DFT results

## monoclinic CoInO4 (P21/c, No. 14)
DFT (LDA) results
magnetic moment: 0.34 μB per atom